Simulation summary

r²SCAN run on Al13Mn4Si4 (space group F-43m, No. 216) finished: ⟨q_Bader⟩(Mn) = -2.08 e, ⟨q_Bader⟩(Al) = 1.10 e, ⟨q_Bader⟩(Si) = -1.49 e
r²SCAN run on Ni12Fe3Nb (space group P4/mmm, No. 123) finished: ⟨q_Bader⟩(Nb) = 1.27 e, ⟨q_Bader⟩(Fe) = 0.53 e, ⟨q_Bader⟩(Ni) = -0.24 e
r²SCAN run on CoRuZnGa (space group I-4m2) finished: ⟨q_Bader⟩(Co) = 0.09 e, ⟨q_Bader⟩(Ru) = -0.68 e, ⟨q_Bader⟩(Zn) = 0.27 e, ⟨q_Bader⟩(Ga) = 0.32 e
r²SCAN run on HfPdF6 (space group Fm-3m, No. 225) finished: ⟨q_Bader⟩(Pd) = 1.45 e, ⟨q_Bader⟩(Hf) = 2.93 e, ⟨q_Bader⟩(F) = -0.73 e